| formula | space group | system | method | remark | result |
|---|---|---|---|---|---|
| Sr₂La₂Ag₂SeS₅ | Cm, No. 8 | - | PBEsol | doubtful | static dielectric constant κ 16.6 |
| lutetium copper oxide (LuCu₂O₄) | I4₁/a, No. 88 | (110) slab, O-terminated, with 2 Cu beneath, from the bulk band edges | HSE06 | - | surface EA 5.11 eV |
| zirconium tantalum carbide (Zr₄TaC₄) | I4/m, No. 87 | - | PBEsol | - | magnetic moment per atom 0.00 μB per atom |
| potassium platinum bromide (K₂PtBr₄) | P4/mmm, No. 123 | - | HSE06 | - | calculated band gap 2.75 eV |
| Ti3SnO | Cmcm | - | r2SCAN | metallic, and in good metals electrons carry most of the heat | ratio of bulk modulus to shear modulus 3.02; v_l 5.80 km/s; shear wave velocity 2.78 km/s; v_m 3.13 km/s; Θ_D 379 K; minimum phonon thermal conductivity 1.0 W m⁻¹ K⁻¹ |
| beryllium zinc sulfide (BeZn₃S₄) | P4̄3m, No. 215 | - | PBEsol | - | static dielectric constant κ 8.6 |
| Mg2CdTeSe2 | P3m1 | - | HSE06 | - | calculated minimum direct band gap 1.79 eV; calculated band gap including spin-orbit coupling 1.49 eV |
| bismuth selenide (BiSe₂) | C2/m, No. 12 | n-type carriers | r2SCAN + spin-orbit coupling | The undoped crystal's own electrons and holes change the coefficient by 10 μV/K or more up to 10¹⁹ per cm³ at 600 K and up to 10¹⁹ at 900 K, and the second set's often at heavier doping and lower temperature too. Those values hang on the gap, and on giving electrons and holes the same relaxation time. r2SCAN usually makes a gap too narrow. HSE06 gives these bands a gap of 0.45 eV | Seebeck coefficient at 900 K and a carrier concentration of 1e+18 cm⁻³ -51 μV/K; Seebeck coefficient at 900 K and a carrier concentration of 1e+19 cm⁻³ -128 μV/K; Seebeck coefficient at 900 K and a carrier concentration of 1e+20 cm⁻³ -155 μV/K |
| nickel tin germanide (Ni₆SnGe) | P4/mmm, No. 123 | - | HSE06 | - | maximum absolute site-projected moment within Ni spheres 0.84 Bohr magnetons |
| P42/mnm V8N(100) on F-43m GaSb(100), fit 2 | - | - | r2SCAN+rVV10 | - | minimum distance across the interface d_min 2.51 angstrom |
| gold silver antimonide (Au₅AgSb) | P4/mmm, No. 123 | neutral vacant Ag site, 28-atom supercell, elemental reference states | HSE06 | doubtful: it includes the strain energy of another functional's geometry | defect formation enthalpy ΔH_f 0.71 eV |
| titanium tantalum vanadium sulfide (TiTa₂VS₈) | P2/m, No. 10 | with the lattice vectors of HfTa₂VS₈ | r2SCAN+rVV10 | - | magnetic moment per atom 0.17 μB per atom |